BaRhPtIn2 (P4/nmm) by r²SCAN -> reflectance at a wavelength of 450 nm 48 %, reflectance at a wavelength of 550 nm 60 %, reflectance at a wavelength of 633 nm 66 %, reflectance at a wavelength of 650 nm 65 %
a-Al0.6Mg0.4O1.11N0.12 on GaN by r2SCAN with hybrid band edges (remark: a learned potential made the glass) -> hole tunneling barrier 0.995 eV
Hf3NbRh2 (P4/mmm) by r²SCAN -> Bader volume averaged over Hf sites 14.7 Å3, Bader volume averaged over Nb sites 20.9 Å3, Bader volume averaged over Rh sites 21.5 Å3
KNa2ZrF8 (P2/m) by r²SCAN -> Na quadrupolar coupling constant CQ (absolute value) 2.69 MHz, max. NQR freq. (Na) 1.48 MHz, Vzz(Zr) -3.77 ×10²¹ V/m², ηQ(Zr) 0.79, Zr quadrupolar coupling constant CQ (absolute value) 16.1 MHz, max. NQR freq. (Zr) 4.40 MHz
HfNb2Mn (Immm) by DFT-LDA -> near-Fermi-level density of states (DOS, window half-width ≈ 0.2 eV) 0.769 states/eV per atom, mean magnitude of the group velocity on the Fermi surface 4.197 10⁵ m/s
WGa4 (Im-3m) by r²SCAN -> DOS at EF with SOC 0.04 per eV per atom
Pr3WO6Cl3 (P63/m), T = 300 K by r²SCAN -> lattice thermal conductivity κL of an individual 100 nm crystallite along the a axis 1.6 W/(m K), intragranular κ_lat along the b axis (grain size 100 nm) 1.6 W/(m K), grain-interior phonon thermal conductivity parallel to c at 100 nm grain size 4.0 W/(m K)
Sr2Ca(BO3)2 (C2/m) by r²SCAN -> electron DOS effective mass 0.63 m_e, Nc at 300 K 1.2e+19 per cm³, splitting between the lowest and second-lowest conduction bands 1.19 eV, hole effective mass mp* 1.9 m_e, DOS effective mass m*_DOS (holes) 4.0 m_e, Nv at 300 K 2e+20 per cm³
Ba3Sr3SSe3Te2 (Cm) by GGA-PBEsol -> harmonic average of the effective mass of holes over crystal directions 0.431 m_e, polycrystalline shear modulus in the Voigt-Reuss-Hill approximation 23.55 GPa, modulus of elasticity (Hill average) 59.04 GPa, ω_max(Γ) of the simulation cell 183.7 cm⁻¹, ΔH_mix relative to Ba6SSe3Te2 (C2/m) and Sr6SSe3Te2 (C2/m) 3.879 meV per atom, Poisson's ratio (Voigt–Reuss–Hill average) 0.253
NbC (P63/mmc), (10-10)-oriented surface, terminated by 0.5 Nb (out of NbC) over C (out of NbC), Nb (out of NbC), Nb0.5C (out of NbC) and NbC by r²SCAN -> specific surface energy 2.15 J m⁻² [expt.: NbC (Fm-3m): mean surface energy 2.35 J/m²]
Sr2Pd2Si (Fdd2) by HSE -> computed bandgap 0.00 eV
laurionite-type Pb(OH)I, nitrogen-for-oxygen substitution (N(O)) by r2SCAN with HSE06 band edges -> trap level Et − Ev (2+/+) 0.68 eV, trap depth Ec − Et (2+/+) 3.00 eV, trap level Et − Ev (+/0) 0.74 eV, trap depth Ec − Et (+/0) 2.94 eV, trap level Et − Ev (0/-) 0.89 eV, trap depth Ec − Et (0/-) 2.79 eV
Sr2MnS2F2 (P-4m2), neutral strontium vacancy (V(Sr)), 28-atom simulation cell, with respect to the elemental phases by GGA-PBEsol -> E_f 6.02 eV
CdZn4S3Te2 (R3m), (11-20) plane strained biaxially by +0.75% by r²SCAN -> volume per atom 24.4 Å^3/atom
CsNa2Pb2Br7 (I4/mmm) by r2SCAN+rVV10 -> shortest Pb–Br bond length 2.92 angstrom, shortest Na–Br bond length 2.97 angstrom, shortest Cs–Br bond length 4.09 angstrom
Sr2Mg6Zn3 (P-62m) by r²SCAN -> DOS(EF) 0.66 per eV per atom